Formula & Space group & Method & Magnetic moment [μB per formula unit] \\
\hline
Lu3Mn2Pb2Ge & Cmcm, orthorhombic & DFT (PBE) & 0.00 \\